Simulation summary

Crystal  Symmetry  System  Theory  Remark  Result  observed
Ba5Si3F  I4/mcm  -  r2SCAN meta-GGA  -  PDOS(E_F) of barium 5d orbitals per eV per atom of Ba 0.37; PDOS(E_F) of silicon 3p orbitals per eV per atom of Si 1.09; PDOS(E_F) of fluorine 2p orbitals per eV per atom of F 0.016  -
IrZn  P-6m2  -  r2SCAN meta-GGA  -  DOS at the Fermi level 0.37 per eV per atom  -
amorphous Si–Te (23 at.% Si and 77 at.% Te)  -  -  r²SCAN+rVV10  a learned potential made the glass  static relative permittivity 17.5  -
Ca3Ag2InAl6  R-3m  -  r2SCAN meta-GGA  -  plasma energy ħω_p 4.62 eV; rms band velocity at the Fermi level 6.95 ×10⁵ m/s; ρ_0 × λ 16.8 ×10⁻¹⁶ Ω m²; min. plasma freq. 3.56 eV; largest principal value of ω_p 5.07 eV; ρλ along the most favorable axis 14.3 ×10⁻¹⁶ Ω m²  -
Pd2SeS3(100) surface  P2_1  t_film = 5.8 Å  r2SCAN meta-GGA  -  calculated E_gap 0.78 eV  -
InCdPS(11-20) surface  R3m  top layer InCdPS, then InCdPS  r²SCAN+rVV10  -  γ_surf 0.70 J/m^2  -
barium molybdenum selenide (BaMo6Se8)  R-3  -  r2SCAN meta-GGA  -  plasma energy ħω_p 1.05 eV; rms band velocity at the Fermi level 1.38 ×10⁵ m/s; ρ_0 × λ 69.6 ×10⁻¹⁶ Ω m²; min. plasma freq. 1.02 eV; largest principal value of ω_p 1.12 eV; ρλ along the most favorable axis 67.6 ×10⁻¹⁶ Ω m²  -
La2Ir4Ga3Al intermetallic  P-4m2  -  r2SCAN meta-GGA  -  formation energy -0.86 eV/atom  -
bixbyite In2O3  Ia-3  -  PBE+D3  -  length of lattice vector a 10.228 Å  a = 10.14 Å (cubic)
Ga3In3SSe5  Cm  sheet, layer number N = 1  rVV10  -  energy of cleavage 0.32 J/m^2  -
MnMgTeO6  P-31c  -  r²SCAN+U  -  m_e* (∥ ab) 3.5 m0; m_e*[001] 6.6 m0  -
rubidium mercury arsenide (Rb4HgAs2)  R-3m  -  r²SCAN+rVV10  -  occupation n_4p per Rb atom 6.0; band center ε_4p − E_VBM of occupied Rb states -11.96 eV; occupation n_5d per Hg atom 9.9; band center ε_5d − E_VBM of occupied Hg states -7.06 eV; occupation n_4s per As atom 1.8; band center ε_4s − E_VBM of occupied As states -9.31 eV  -
stannite Cu2ZnSiS4  I-42m  Al on Zn's site  r²SCAN with HSE06 band edges  -  0–0 transition energy for hole capture starting from charge state 0 2.29 eV; Franck–Condon shift for hole capture at charge 0 0.25 eV; average phonon energy for hole capture in charge state 0 41 meV; Huang–Rhys factor (lower bound) for hole capture in the 0 charge state 6.1; classical activation barrier to radiationless hole capture at a centre of charge 0 4.14 eV; luminescence peak if a centre of charge 0 captures a hole radiatively 2.04 eV  -
Si15C17  P-42m  -  r2SCAN meta-GGA  -  net spin moment 0.00 μB per atom  -
ScHfRuNi intermetallic  F-43m  -  MACE-MPA-0 (machine-learned potential)  without LO-TO splitting  highest-frequency Γ mode without LO–TO splitting 226 cm⁻¹  -
scandium tungsten nitride (ScWN3)  P2_1/m  Dy at the Sc position (Dy_Sc), chemical potentials set by the host's decomposition products  r²SCAN with HSE06 band edges  -  formation energy (E_F = E_g/2) 0.25 eV  -
P63/mmc Ti2AlN(0001) on Pca21 HfO2(100)  -  -  r²SCAN+rVV10  this method failed a lab check: work of separation  work of separation (WoS) 3.20 J/m^2  -
C12H18Cl2N2O2  P-1  -  r²SCAN+rVV10  -  H–O nearest-neighbor distance 0.97 Å; C–H nearest-neighbor distance 1.08 Å; C–N nearest-neighbor distance 1.34 Å; shortest C–C distance 1.37 Å; H–Cl nearest-neighbor distance 2.14 Å  -
Ra2SbCl  R-3m  -  r²SCAN+rVV10  -  calculated E_gap 1.24 eV  -
ferroelectric KDP (KH2PO4)  -  neutral H monovacancy (V_H), H-rich conditions  r2SCAN meta-GGA  -  energy of formation 3.08 eV  -
amorphous Si0.54La0.4B0.06Ox  -  -  r²SCAN+rVV10  a learned potential made the glass  average Born effective charge of B 2.30 e; average Born effective charge of La 3.98 e; average Born effective charge of O -1.96 e; average Born effective charge of Si 3.22 e  -
yttrium silicide (Y4Si7)  C2/m  -  r2SCAN meta-GGA  -  B_0 82 GPa  -
Bi4Se2S  R-3m  -  r²SCAN+rVV10  -  average QTAIM atomic volume of Bi 29.6 Å³; average QTAIM atomic volume of Se 32.2 Å³; average QTAIM atomic volume of S 26.6 Å³  -
strontium magnesium gold silicide (SrMgAuSi2)  I-4m2  -  r2SCAN meta-GGA  -  calculated energy gap including spin-orbit interaction 0.00 eV  -
C2H3ClCuN(001) surface  Pnma  top layer 2 H, then C  r²SCAN+rVV10  -  γ_surf 0.16 J/m^2  -
HfN on GaAs(001)  -  -  r²SCAN with HSE06 band edges  this method failed a lab check: a barrier's change between two contacts on one III–V crystal; this method failed a lab check: a barrier's change between two nitrides or other such compounds on Si or Ge  n-type barrier height 0.95 eV; p-type barrier height 0.28 eV  -
rubidium holmium scandium telluride (Rb3HoSc2Te6)  C2/m  -  r²SCAN+rVV10  4f levels left out  energy above hull (E_hull) 4 meV per atom; calculated density 5.12 g/cm³  -
As2SO6  P2_12_12  -  r²SCAN+rVV10  -  S–O nearest-neighbor distance 1.45 Å; As–O nearest-neighbor distance 1.76 Å  -
thallium neodymium samarium selenide (Tl2NdSmSe4)  P2/m  -  r²SCAN+rVV10  4f levels left out  energy above hull (E_hull) 1 meV per atom; calculated density 7.06 g/cm³; ΔE_f with SOC -1.557 eV/atom  -
strontium platinum gallium silicide (SrPtGa2Si)  I4mm  -  HSE06 hybrid DFT  -  calculated E_gap 0.00 eV  -
strontium manganese hafnium nitride (SrMnHfN3)  P2_1/m  -  r²SCAN + spin-orbit coupling  -  MAE density 0.40 MJ/m³; MAE 0.23 meV per magnetic atom  -
calcium iron oxide (Ca5FeO6)  C2/m  -  r²SCAN+U  -  max. phonon frequency 576 cm⁻¹; highest zone-centre LO frequency 576 cm⁻¹; mean vibrational frequency 292 cm⁻¹; Debye characteristic temperature from the first moment of the phonon spectrum 561 K; widest gap in the phonon density of states 0 cm⁻¹; E_ZPE 54.4 meV per atom  -